First-principles data

CsRbK2CdAs2 (R3m); r2SCAN; cell volume (hexagonal axes) 891.5 Å³; number of formula units Z 3
Mg₃ZnO₄ (C2/m); SevenNet-l3i5 (machine-learned potential); cell volume 156.6 Å³; number of formula units Z 2; volume per atom 9.787 Å³
YPt₃Be₂ (P6/mmm); r2SCAN; cell volume 89.34 Å³; number of formula units Z 1; volume per atom 14.89 Å³
WMoVCrC2 (P4mm); PBEsol; cell volume (Z = 1) 65.20 Å³
Rb3PdFeO4 (Cmcm); PBE+U; cell volume (36 atoms) 734.0 Å³
HfZrN₂ (P6̄m2); vdW-DF-C09; cell volume 46.87 Å³; number of formula units Z 1
CsGe₈H (P2₁/m); r2SCAN; cell volume (Z = 2) 476.6 Å³; volume per atom 23.83 Å³
HgCd3STe3 (R3m); LDA; cell volume (hexagonal axes, 24 atoms) 740.6 Å³
W₃Mo₃Rh₂ (P4̄m2); HSE06; cell volume 120.4 Å³; number of formula units Z 1
SnHf₃CGe₃ (P3m1); HSE06; cell volume 198.8 Å³; number of atoms in the cell 8
Co₃Al₂Fe (P3̄m1); PBEsol; cell volume (6 atoms) 67.52 Å³; volume per atom 11.25 Å³
YGeTaO6 (P42nm); PBEsol; cell volume (18 atoms) 212.0 Å³
LiNbO₃ (C2/m); PBEsol; cell volume 239.4 Å³; number of formula units Z 4
CaRh₄P₃ (P4/mmm); r2SCAN; cell volume 119.7 Å³; number of atoms in the cell 8
SrZnB₂O₅ (C2); r2SCAN+rVV10; cell volume 208.4 Å³; number of formula units Z 2
Ga₄Al₂PSb₅ (P3m1); SCAN; cell volume (12 atoms) 329.6 Å³; volume per atom 27.47 Å³
LiBaAgAs₂ (I4̄m2); r2SCAN; cell volume (Z = 2) 227.4 Å³
Hf₂NbB₆ (P6/mmm); PET-MAD-S 1.6 (machine-learned potential); cell volume (9 atoms) 86.96 Å³
RbY(TeO₃)₂ (Pnma); PBEsol; cell volume 715.6 Å³; number of formula units Z 4
In₃Ga₂ScN₆ (Pmm2); HSE06; cell volume (12 atoms) 166.2 Å³
γ-CuBe; r2SCAN; cell volume (Z = 1) 19.06 Å³; volume per atom 9.530 Å³
BaIn₂ (Imma); MACE-MPA-0 (machine-learned potential); cell volume 396.4 Å³; number of atoms in the cell 12; volume per atom 33.04 Å³
Li₆RhH₈ (Fm3̄m); PBEsol; cell volume 505.8 Å³; number of atoms in the cell 60; volume per atom 8.430 Å³
BaCuB2O5 (C2); PBEsol; cell volume (Z = 2) 233.8 Å³
FeSi-type AuBe; r2SCAN; cell volume 103.0 Å³; number of formula units Z 4; volume per atom 12.87 Å³
Co4GeSi3 (Pm); PET-OMat-S (machine-learned potential); cell volume 96.94 Å³; number of formula units Z 1; volume per atom 12.12 Å³
CdPTe3 (C2/m); PBE+D3(BJ); cell volume (20 atoms) 598.3 Å³
CaPdAuP₂ (I4̄m2); r2SCAN+SOC; cell volume (10 atoms) 176.7 Å³
VNbCO (P3m1); r2SCAN; cell volume 40.21 Å³; number of atoms in the cell 4
LiInGeTe₄ (I4̄); r2SCAN+rVV10; cell volume (Z = 2) 471.2 Å³
Zr₂NiSi (Pmma); PET-MAD-S 1.6 (machine-learned potential); cell volume (8 atoms) 138.0 Å³
Mg5VO6 (C2/m); PBEsol; cell volume 226.1 Å³; number of atoms in the cell 24